According to LAK, L12 TiCo3 (space group Pm-3m) (-2.4% biaxial strain in the (110) plane) (remark: doubtful) has a density of electronic states g(E) within roughly 0.2 eV on either side of the Fermi level of 0.697 states/eV per atom, a mean carrier speed at the Fermi energy of 3.001 10⁵ m/s, a spin polarisation in the vicinity of the Fermi level of -91.18 % and a maximum spin magnetic moment on a single atom of 1.444 Bohr magnetons.

According to WC, IrB2 (space group Pmmn, #59) (at p = 10 GPa) has a density of electronic states g(E) within roughly 0.2 eV on either side of the Fermi level of 0.264 states/eV per atom.